Calculated properties

| formula | symmetry | system | theory | result |
|---|---|---|---|---|
| pyrite-type PtP2 | No. 205 | point defect H_i | r²SCAN with HSE06 band edges | ZPL position for electron capture by a center of charge 0 0.97 eV; relaxation energy for electron capture in charge state 0 0.18 eV; average vibrational quantum for electron capture by a centre of charge 0 157 meV; lower limit of the Huang-Rhys parameter for electron capture at q = 0 1.2; configuration-coordinate crossing-point barrier for electron capture by the 0 charge state 0.84 eV; peak emission energy Eem for electron capture at charge 0 (if radiative) 0.79 eV |
| Fe2Ge3O8 | No. 12 | (100) slab, on: cation | r²SCAN+U | adsorption energy of atomic oxygen on a metal or metalloid cation 2.50 eV |